{"compound": "VPbO3Cl", "space_group": "Pnma", "method": "r2SCAN+rVV10", "E_hull [meV/atom]": 0.0, "crystal binding energy relative to isolated atoms [eV per atom]": 5.12, "ρ [g/cc]": 6.08, "formation energy with SOC [eV per atom]": -2.080}
{"compound": "PuCe3K3O8", "space_group": "R-3m", "method": "r2SCAN+U", "E_hull [meV/atom]": 40, "ρ [g/cc]": 5.30}
{"compound": "HgSb4S8", "space_group": "C2/c", "method": "r2SCAN+rVV10", "E_hull [meV/atom]": 0.0, "crystal binding energy relative to isolated atoms [eV per atom]": 3.10, "ρ [g/cc]": 5.00, "formation energy with SOC [eV per atom]": -0.287, "observed": "density 4.88 g/cm³ (livingstonite, synthetic)"}
{"compound": "C8H18N2O4", "space_group": "C2/m", "method": "r2SCAN+rVV10", "E_hull [meV/atom]": 95, "crystal binding energy relative to isolated atoms [eV per atom]": 4.34, "ρ [g/cc]": 1.36}
{"compound": "CaNaBrCl2", "space_group": "P2_1/m", "method": "r2SCAN+rVV10", "E_hull [meV/atom]": 85, "crystal binding energy relative to isolated atoms [eV per atom]": 3.81, "ρ [g/cc]": 2.49}
{"compound": "Pb2O3", "space_group": "R-3", "method": "r2SCAN+rVV10", "E_hull [meV/atom]": 38, "crystal binding energy relative to isolated atoms [eV per atom]": 4.06, "ρ [g/cc]": 9.08, "formation energy with SOC [eV per atom]": -1.010, "observed": "Pb2O3 (P21/c): formation enthalpy -491.7 kJ/mol (298 K); Pb2O3 (monoclinic, P21/c): density 9.95 g/cm³"}
{"compound": "TiZnRb2S4", "space_group": "Fddd", "method": "r2SCAN+rVV10", "E_hull [meV/atom]": 9, "crystal binding energy relative to isolated atoms [eV per atom]": 4.02, "ρ [g/cc]": 3.09}
{"compound": "GaCuGeS4", "space_group": "I-4", "method": "r²SCAN", "E_hull [meV/atom]": 2, "crystal binding energy relative to isolated atoms [eV per atom]": 3.78, "ρ [g/cc]": 3.93, "observed": "GaCuGeS4 (tetragonal): density 3.83 g/cm³ (directly measured density)"}
{"compound": "Ba2ThHfO6", "space_group": "I4/m", "method": "r²SCAN", "E_hull [meV/atom]": 39, "crystal binding energy relative to isolated atoms [eV per atom]": 6.96, "ρ [g/cc]": 7.91, "formation energy with SOC [eV per atom]": -3.614}
{"compound": "ReBa2TlO6", "space_group": "R-3", "method": "r²SCAN", "E_hull [meV/atom]": 28, "crystal binding energy relative to isolated atoms [eV per atom]": 5.32, "ρ [g/cc]": 7.46, "formation energy with SOC [eV per atom]": -2.220}
{"compound": "Mo2CoB2", "space_group": "P4/mbm", "method": "r²SCAN", "E_hull [meV/atom]": 78, "crystal binding energy relative to isolated atoms [eV per atom]": 6.06, "ρ [g/cc]": 8.78}
{"compound": "CrScKCl6", "space_group": "C2/c", "method": "r2SCAN+U+rVV10", "E_hull [meV/atom]": 14, "ρ [g/cc]": 2.36}